Computed values

## tetragonal AlNaGe (P4/nmm, #129)
r2SCAN meta-GGA results
vibrational entropy S_vib at T = 50 K: 8.1 J/(mol K)
vibrational entropy S_vib at T = 100 K: 30.0 J/(mol K)
vibrational entropy S_vib at T = 200 K: 68.7 J/(mol K)
vibrational entropy S_vib at T = 298 K: 95.7 J/(mol K)
vibrational entropy S_vib at T = 600 K: 145.8 J/(mol K)
vibrational entropy S_vib at T = 1000 K: 183.6 J/(mol K)

## monoclinic PtPd₄Zr₂ (C2/m, #12)
r2SCAN meta-GGA results
hull distance: 86 meV per atom
cohesive energy per atom: 5.62 eV atom⁻¹
DOS at EF: 0.34 per eV per atom
unrenormalized Sommerfeld coefficient γ0: 5.67 mJ/(mol K²)
mass density: 11.52 g/cm3
formation energy with SOC: -0.830 eV atom⁻¹

## hexagonal NdCsS₂ (P6₃/mmc, #194)
r2SCAN+rVV10 results
vibrational entropy S_vib at T = 50 K: 23.2 J/(mol K)
vibrational entropy S_vib at T = 100 K: 60.0 J/(mol K)
vibrational entropy S_vib at T = 200 K: 115.6 J/(mol K)
vibrational entropy S_vib at T = 298 K: 152.4 J/(mol K)
vibrational entropy S_vib at T = 600 K: 220.4 J/(mol K)
vibrational entropy S_vib at T = 1000 K: 270.8 J/(mol K)

## SrPtRuO6 (P312)
r2SCAN meta-GGA results
hull distance: 34 meV per atom
cohesive energy per atom: 4.82 eV atom⁻¹
DOS at EF: 0.46 per eV per atom
unrenormalized Sommerfeld coefficient γ0: 9.72 mJ/(mol K²)
mass density: 6.36 g/cm3
formation energy with SOC: -1.415 eV atom⁻¹

## monoclinic Se₂Cl₂ (P2₁/c, #14)
r2SCAN+rVV10 results
heat capacity Cv at 50 K: 48.0 J/(mol K)
heat capacity Cv at 100 K: 71.2 J/(mol K)
heat capacity Cv at 200 K: 88.8 J/(mol K)
heat capacity Cv at 298 K: 94.4 J/(mol K)
heat capacity Cv at 600 K: 98.4 J/(mol K)
heat capacity Cv at 1000 K: 99.2 J/(mol K)

## tetragonal CdPd₂Dy₂ (P4/mbm, #127)
r2SCAN meta-GGA results
hull distance: 0.0 meV per atom
DOS at EF: 0.66 per eV per atom
unrenormalized Sommerfeld coefficient γ0: 7.75 mJ/(mol K²)
mass density: 9.98 g/cm3

## hexagonal CuV₆TeSe (P6̄, #174), on the lattice of Ti6CuTeSe
PBEsol+DMFT results
Sommerfeld coefficient: 33.903 mJ/(mol K²)

## orthorhombic La₄CBiSb (Cmcm, #63)
r2SCAN+rVV10 results
hull distance: 52 meV per atom
cohesive energy per atom: 5.16 eV atom⁻¹
DOS at EF: 0.55 per eV per atom
unrenormalized Sommerfeld coefficient γ0: 9.03 mJ/(mol K²)
mass density: 6.90 g/cm3
formation energy with SOC: -0.874 eV atom⁻¹

## orthorhombic CoMn (Pmma, #51)
PBEsol+DMFT results
Sommerfeld coefficient: 7.784 mJ/(mol K²)

## NiSi2 (Cmce)
r2SCAN meta-GGA results
vibrational entropy S_vib at T = 50 K: 2.1 J/(mol K)
vibrational entropy S_vib at T = 100 K: 13.2 J/(mol K)
vibrational entropy S_vib at T = 200 K: 42.0 J/(mol K)
vibrational entropy S_vib at T = 298 K: 66.0 J/(mol K)
vibrational entropy S_vib at T = 600 K: 114.3 J/(mol K)
vibrational entropy S_vib at T = 1000 K: 151.8 J/(mol K)
measured: NiSi2 (Fm-3m): standard entropy = 65.3 J/(mol K) (298 K)

## hexagonal Ru₃W (P6₃/mmc, #194)
PBEsol, quasi-harmonic to first order, at constant pressure, with the electrons' part, if any results
isobaric heat capacity Cp at 300 K (PBEsol): 97.6 J/(mol K)

## tetragonal GaMnV (I4mm, #107)
PBEsol+DMFT results
Sommerfeld coefficient: 14.487 mJ/(mol K²)

## orthorhombic Sn₄MgY₄ (Pnma, #62)
r2SCAN meta-GGA results
hull distance: 0.0 meV per atom
cohesive energy per atom: 4.27 eV atom⁻¹
DOS at EF: 0.50 per eV per atom
unrenormalized Sommerfeld coefficient γ0: 10.71 mJ/(mol K²)
mass density: 5.87 g/cm3
formation energy with SOC: -0.799 eV atom⁻¹

## orthorhombic PtRh₅Ti₂ (Pbam, #55)
r2SCAN meta-GGA results
hull distance: 0.0 meV per atom
cohesive energy per atom: 6.03 eV atom⁻¹
DOS at EF: 0.62 per eV per atom
unrenormalized Sommerfeld coefficient γ0: 11.68 mJ/(mol K²)
mass density: 11.86 g/cm3
formation energy with SOC: -0.744 eV atom⁻¹

## Li4MoO5 (P-1)
r2SCAN+U, harmonic results
high-to-low edge ratio of the lowest vibrational band gap in r2SCAN with a Hubbard U correction (1 if no gap exists): 1
phonon zero-point energy EZP from r2SCAN with a Hubbard U correction: 72.5 meV per atom
vibrational contribution to the entropy at T = 298 K from r2SCAN with a Hubbard U correction: 159 J/(mol K)
harmonic volumetric heat capacity at 298 K (r2SCAN+U): 3.49 MJ/(m³·K)

## clathrate-I Au₃Ba₄Si₂₀
r2SCAN, quasi-harmonic to first order, at constant pressure, with the electrons' part, if any results
CP (r²SCAN, T = 300 K): 602 J/(mol K)

## InNbS2 (P-6m2)
r2SCAN meta-GGA results
hull distance: 38 meV per atom
cohesive energy per atom: 4.69 eV atom⁻¹
DOS at EF: 0.40 per eV per atom
unrenormalized Sommerfeld coefficient γ0: 3.80 mJ/(mol K²)
mass density: 5.60 g/cm3

## NbCoNi4 (F-43m)
r2SCAN meta-GGA results
hull distance: 46 meV per atom
cohesive energy per atom: 5.11 eV atom⁻¹
DOS at EF: 0.42 per eV per atom
unrenormalized Sommerfeld coefficient γ0: 5.88 mJ/(mol K²)
mass density: 9.10 g/cm3

## HfRuAl3 (Pm-3m)
r2SCAN meta-GGA results
hull distance: 98 meV per atom
cohesive energy per atom: 5.26 eV atom⁻¹
DOS at EF: 0.38 per eV per atom
unrenormalized Sommerfeld coefficient γ0: 4.45 mJ/(mol K²)
mass density: 7.45 g/cm3
formation energy with SOC: -0.572 eV atom⁻¹

## cubic BiAuCaBa (F4̄3m, #216)
r2SCAN+rVV10 results
heat capacity Cv at 50 K: 66.4 J/(mol K)
heat capacity Cv at 100 K: 88.4 J/(mol K)
heat capacity Cv at 200 K: 96.4 J/(mol K)
heat capacity Cv at 298 K: 98.4 J/(mol K)
heat capacity Cv at 600 K: 99.6 J/(mol K)
heat capacity Cv at 1000 K: 99.6 J/(mol K)

## cubic Cr₄InCuTe₈ (F4̄3m, #216)
r2SCAN+rVV10 results
hull distance: 3 meV per atom
cohesive energy per atom: 3.40 eV atom⁻¹
DOS at EF: 0.06 per eV per atom
unrenormalized Sommerfeld coefficient γ0: 2.0 mJ/(mol K²)
mass density: 6.25 g/cm3
formation energy with SOC: -0.411 eV atom⁻¹

## trigonal Hg₂Au₂RbCs (P3̄m1, #164)
r2SCAN meta-GGA results
hull distance: 9 meV per atom
cohesive energy per atom: 1.84 eV atom⁻¹
DOS at EF: 0.26 per eV per atom
unrenormalized Sommerfeld coefficient γ0: 3.72 mJ/(mol K²)
mass density: 8.25 g/cm3
formation energy with SOC: -0.292 eV atom⁻¹

## Mg2Pd4Ag3 (C2/m)
r2SCAN meta-GGA results
hull distance: 34 meV per atom
cohesive energy per atom: 3.52 eV atom⁻¹
DOS at EF: 0.28 per eV per atom
unrenormalized Sommerfeld coefficient γ0: 5.94 mJ/(mol K²)
mass density: 9.19 g/cm3

## orthorhombic AlCu₃Ba₄ (Pmm2, #25)
r2SCAN meta-GGA results
hull distance: 101 meV per atom
cohesive energy per atom: 2.95 eV atom⁻¹
DOS at EF: 0.91 per eV per atom
unrenormalized Sommerfeld coefficient γ0: 17.28 mJ/(mol K²)
mass density: 4.82 g/cm3

## rhombohedral SrNiS₂O₈ (R3̄, #148)
r2SCAN+U results
vibrational entropy S_vib at T = 50 K: 16 J/(mol K)
vibrational entropy S_vib at T = 100 K: 59 J/(mol K)
vibrational entropy S_vib at T = 200 K: 145 J/(mol K)
vibrational entropy S_vib at T = 298 K: 216 J/(mol K)
vibrational entropy S_vib at T = 600 K: 376 J/(mol K)
vibrational entropy S_vib at T = 1000 K: 514 J/(mol K)

## orthorhombic HoSeF (Pnma, #62)
r2SCAN meta-GGA results
vibrational entropy S_vib at T = 50 K: 12.3 J/(mol K)
vibrational entropy S_vib at T = 100 K: 36.6 J/(mol K)
vibrational entropy S_vib at T = 200 K: 75.0 J/(mol K)
vibrational entropy S_vib at T = 298 K: 101.7 J/(mol K)
vibrational entropy S_vib at T = 600 K: 151.5 J/(mol K)
vibrational entropy S_vib at T = 1000 K: 189.3 J/(mol K)

## orthorhombic Al₂SrGe₂ (Pnma, #62)
r2SCAN meta-GGA results
hull distance: 44 meV per atom
cohesive energy per atom: 3.79 eV atom⁻¹
DOS at EF: 0.04 per eV per atom
unrenormalized Sommerfeld coefficient γ0: 0.50 mJ/(mol K²)
mass density: 4.17 g/cm3

## orthorhombic Gd₃SiSe₂ (Immm, #71)
r2SCAN+rVV10 results
hull distance: 0.0 meV per atom
cohesive energy per atom: 5.58 eV atom⁻¹
DOS at EF: 0.31 per eV per atom
unrenormalized Sommerfeld coefficient γ0: 4.44 mJ/(mol K²)
mass density: 7.31 g/cm3

## amorphous Zn₀.₄₉Sn₀.₂₉Al₀.₁₂Ga₀.₁Ox
r2SCAN+rVV10 results
remark: a learned potential made the glass
vibrational entropy at 300 K: 2.48 k_B per atom
zero point energy EZP: 67.1 meV per atom

## tetragonal IrNi₄ (I4/m, #87)
r2SCAN meta-GGA results
vibrational entropy S_vib at T = 50 K: 8.5 J/(mol K)
vibrational entropy S_vib at T = 100 K: 40.0 J/(mol K)
vibrational entropy S_vib at T = 200 K: 102.5 J/(mol K)
vibrational entropy S_vib at T = 298 K: 147.0 J/(mol K)
vibrational entropy S_vib at T = 600 K: 231.0 J/(mol K)
vibrational entropy S_vib at T = 1000 K: 294.0 J/(mol K)

## monoclinic Sn₂MoHfSe₈ (C2/m, #12)
PBEsol+DMFT results
remark: not the ground state
Sommerfeld coefficient: 36.64 mJ/(mol K²)

## rhombohedral PtBi₂AgO₆ (R3, #146)
r2SCAN meta-GGA results
hull distance: 94 meV per atom
cohesive energy per atom: 3.84 eV atom⁻¹
DOS at EF: 0.44 per eV per atom
unrenormalized Sommerfeld coefficient γ0: 10.5 mJ/(mol K²)
mass density: 9.42 g/cm3
formation energy with SOC: -0.740 eV atom⁻¹